| formula | space group | functional | result |
|---|---|---|---|
| cubic In7Au4 | P-43m | r2SCAN meta-GGA | unit cell volume 275.9 Å³; number of formula units Z 1 |
| rhombohedral SnAgCu | R-3m | SOGGA11 | unit cell volume (hexagonal axes, 18 atoms) 370.3 Å³; volume per atom 20.57 Å³ |
| NiFe | R-3m | DFT (PBEsol) | unit cell volume (hexagonal axes, Z = 3) 65.06 Å³ |
| orthorhombic IrRu3 | Pmm2 | vdW-DF2 | conventional cell volume (4 atoms) 60.49 Å³ |
| rhombohedral ordered In0.75Al0.25N | R3m | DFT (PBEsol) | volume of the unit cell (hexagonal axes) 340.7 Å³; number of atoms in the cell 24 |
| tetragonal AlLaSr | I4/mmm | r2SCAN meta-GGA | volume of the conventional unit cell 434.9 Å³; number of formula units Z 4 |
| rhombohedral ordered AlSb0.75As0.25 | R-3m | r2SCAN meta-GGA | conventional cell volume (hexagonal axes, 24 atoms) 530.8 Å³; volume per atom 22.12 Å³ |
| hexagonal Au2PtPd | P-6m2 | MACE-MPA-0 (machine-learned potential) | unit cell volume (Z = 1) 67.08 Å³ |